At the DFT-PBEsol level, CaMgS2 (P4/mmm) shows a volume of the conventional unit cell (Z = 1) of 80.43 Å³.
According to DFT (r2SCAN), RuMgSc2 (P4/mmm) has a unit cell volume (Z = 1) of 80.96 Å³.
According to DFT (LDA), AlGaAs2 (P3m1) has a conventional cell volume of 89.40 Å³ and a number of formula units Z of 1.
At the DFT (r2SCAN) level, Sn2InSbO8 (C2/m) shows a cell volume of 291.6 Å³ and a number of atoms in the cell of 24.
At the hybrid DFT (HSE06) level, SnCu2BaS3Se (P1) shows a cell volume of 200.8 Å³ and a number of atoms in the cell of 8.
At the DFT (r2SCAN) level, Mg3B4 (Immm) shows a volume of the conventional unit cell (14 atoms) of 154.6 Å³.
At the GFN1-xTB (tight binding) level, Si2GeC (P-4m2) shows a cell volume V (Z = 1) of 65.24 Å³.
At the hybrid DFT (HSE06) level, Nb2Mn3Si (P63/mmc) (remark: doubtful) shows a unit cell volume (12 atoms) of 188.6 Å³.
At the revPBE+D3(BJ) level, BiKO2 (P4mm) shows a unit-cell volume of 69.05 Å³ and a number of atoms in the cell of 4.
According to PET-OMat-S (machine-learned potential), IrRu3 (P6_3/mmc) has a unit-cell volume of 111.4 Å³ and a number of formula units Z of 2.
At the PET-OMAD-S (machine-learned potential) level, Au2WTa5 (P-4m2) shows a unit-cell volume (Z = 1) of 136.5 Å³.
At the AM05 level, cubic perovskite NbAgO3 shows a cell volume V (5 atoms) of 62.04 Å³.
At the DFT-PBEsol level, VBiBa2N4 (P4mm) shows a unit cell volume of 141.0 Å³ and a number of atoms in the cell of 8.
According to DFT-PBEsol, ordered Hf0.5Ti0.5O2 (P-42_1m) has a unit cell volume (12 atoms) of 136.0 Å³.
At the DFT-PBEsol level, ZnPt4Si3 (Pmn2_1) shows a cell volume (16 atoms) of 237.4 Å³ and a volume per atom of 14.84 Å³.
According to DFT-PBEsol, Au3GeS4 (Pmn2_1) has a volume of the unit cell (Z = 2) of 333.1 Å³.
At the MACE-MPA-0 (machine-learned potential) level, IrCaBaO4 (I4mm) shows a cell volume V of 202.9 Å³ and a number of formula units Z of 2.
According to DFT-PBE, body-centered cubic Ta has a cell volume V of 36.57 Å³ and a number of atoms in the cell of 2.
According to MACE-MPA-0 (machine-learned potential), Al2NiPtCo2 (P4mm) has a conventional cell volume of 73.64 Å³ and a number of atoms in the cell of 6.
At the r2SCANh level, Al3InP3Sb (P3m1) shows a unit cell volume (8 atoms) of 189.7 Å³.
According to DFT (r2SCAN), B2 RuSc (Pm-3m) has a unit cell volume of 32.76 Å³, a number of formula units Z of 1 and a volume per atom of 16.38 Å³.
According to DFT (r2SCAN), NbNi6Al (P4/mmm) has a unit cell volume (Z = 1) of 91.84 Å³.
At the rVV10 level, FeCa2O3Br (P4/nmm) (remark: not the ground state) shows a unit cell volume of 219.6 Å³ and a number of formula units Z of 2.
At the DFT-PBEsol level, SnSiGe2 (P3m1) shows a unit-cell volume of 98.91 Å³ and a number of formula units Z of 1.